Computed values

Calculations on an amorphous Tm0.9Y0.1O1.5 gate dielectric on GaN with DFT-r2SCAN (remark: a learned potential made the glass) yield a mass density of the insulator of 8.599 g/cc and an optical permittivity of the dielectric of 3.767. Calculations on an amorphous P0.7Si0.3O2.35 gate dielectric on Ge with DFT-r2SCAN (remark: a learned potential made the glass; this method failed its lab check) yield a mass density of the insulator of 1.936 g/cc and an optical permittivity of the dielectric of 1.970. With DFT-r2SCAN, we obtain for an amorphous SiO2 gate dielectric on Si3Ge (remark: a learned potential made the glass; this method failed its lab check) a mass density of the insulator of 2.308 g/cc and an optical permittivity of the dielectric of 2.179. Calculations on an amorphous Hf0.9B0.1O1.95 gate dielectric on Si with DFT-r2SCAN (remark: a learned potential made the glass; this method failed its lab check) yield a mass density of the insulator of 8.177 g/cc and an optical permittivity of the dielectric of 3.828.